Formula, Symmetry, System, Functional, Remark, Result
cubic TiW (100) [bcc (100)] on a trigonal SiO2 (01-11) substrate, -, -, r2SCAN+rVV10, -, minimum distance across the interface d_min 1.95 Å
VCr2Ga, Ama2, at 300 K, r²SCAN, -, size of cubic forces relative to harmonic forces in per cent for classical thermal motion 13; percentage contribution of four-phonon processes to the scattering of heat-carrying phonons 8; coherence contribution to lattice thermal conductivity in percent 1
Ba2Zn2P2O, "C2/m, monoclinic", -, HSE06 with spin–orbit coupling, -, intrinsic Seebeck coefficient at 900 K -420 μV K⁻¹
C14H13Cl2NO2S, "P-1, triclinic", -, HSE, -, computed E_g^dir 4.50 eV; computed band gap with SOC 4.48 eV
FeNi3P2, "Ibam, orthorhombic", -, r²SCAN, "metallic, and in good metals electrons carry most of the heat", B/G 2.97; longitudinal sound velocity 6.37 km s⁻¹; shear-wave speed c_s 3.07 km s⁻¹; mean acoustic wave velocity 3.45 km s⁻¹; θ_D 460 K; lower limit of lattice thermal conductivity 1.4 W/m·K
Bi2NiO5, "P21/c, monoclinic", -, r2SCAN+U+rVV10, -, enthalpy of formation -1.16 eV atom⁻¹
AlBP2, "Pmn21, orthorhombic", "under uniaxial strain of +2.4% in the [001] direction, other dimensions fixed", LDA, -, "computed direct gap E_g,dir 0.613 eV"
Rb2K2HgAs2, "R-3m, rhombohedral", -, r2SCAN+rVV10, -, computed smallest direct gap including spin–orbit coupling (SOC) 0.94 eV
C20H18, "C2, monoclinic", -, r2SCAN+rVV10, -, computed E_g^dir 3.32 eV
Tb2Fe12P7, "Pm, monoclinic", -, r²SCAN, -, elastic stiffness C11 226 GPa; elastic stiffness C12 95.2 GPa; elastic stiffness C13 66.2 GPa; elastic stiffness C22 199 GPa; elastic stiffness C23 70.7 GPa; elastic stiffness C33 228 GPa
SrCu4Ga6, "P-6m2, hexagonal", -, r²SCAN, -, ε_1 at 633 nm -17; imaginary permittivity ε″ at 633 nm 25
AlSnSbO6, "P-31c, trigonal", substitutional N impurity at the O site, r2SCAN with HSE06 band edges, further charges may be stable, number of unpaired electrons (q = +2) 1; number of unpaired electrons (q = 0) 1; number of unpaired electrons (q = -1) 0.00
Na2PuBr2Cl4, "C2/m, monoclinic", -, r2SCAN+U, -, Pu–Cl nearest-neighbor distance 2.62 Å; Pu–Br nearest-neighbor distance 2.75 Å; Na–Cl nearest-neighbor distance 2.81 Å
Mg3Ni3MnO8, "R-3m, rhombohedral", -, HSE, -, max abs(m) in Mn atomic spheres 2.69 μB; max abs(m) in Ni atomic spheres 1.71 μB; max abs(m) in O atomic spheres 0.12 μB
CaAgSn3, "Cmmm, orthorhombic", -, r²SCAN, -, DOS at E_F 0.30 per eV per atom
C11H9BrO4, "P21, monoclinic", -, r2SCAN+rVV10, -, electron effective mass along [100] 2.5 m_0; electron effective mass m_e* along the b direction 19 m_0